## barium fluoride (I4/mmm)
PBE results
conventional cell volume (6 atoms): 104.1 Å³

## Mg2Ta2O7 (C2/m)
MACE-MPA-0 (machine-learned potential) results
unit cell volume: 309.3 Å³
number of atoms in the cell: 22

## HfPd6Sn (P4/mmm)
r2SCAN results
unit-cell volume (8 atoms): 127.2 Å³
volume per atom: 15.90 Å³

## Fr2TlInCl6 (Fm-3m)
r²SCAN+SOC results
volume of the conventional unit cell: 1377 Å³
number of atoms in the cell: 40

## LiCu2SbS4 (I-42m)
BLYP results
volume of the unit cell: 359.4 Å³
number of atoms in the cell: 16
volume per atom: 22.46 Å³

## Ir3RuO8 (Immm)
PET-MAD-S 1.6 (machine-learned potential) results
conventional cell volume: 254.2 Å³
number of formula units Z: 2
volume per atom: 10.59 Å³

## LaPt2Zn2 (P4/mmm)
MACE-MPA-0 (machine-learned potential) results
cell volume V (5 atoms): 99.71 Å³
volume per atom: 19.94 Å³

## TiPd3Zn2 (P4/mmm)
GAM results
volume of the conventional unit cell: 91.89 Å³
number of atoms in the cell: 6